Simulation summary

r2SCAN predicts that Bi2 S1 Se2 (space group Pnma) has a high-frequency dielectric constant ε∞ (r2SCAN) of 14.20.

r2SCAN+D3(BJ) gives B1 Cl2 O3 Rb1 Zn2 (space group R32) a mean clamped-ion dielectric constant of 2.410 and a n∞ (orientational average) of 1.552.

r2SCAN predicts that Co1 Cu1 Sc1 Si2 (space group I-4m2) has a calculated band gap of 0.00 eV.

r2SCAN+SOC predicts that C6 Y1 (space group R-3m) has a ΔHf of -0.13 eV/atom.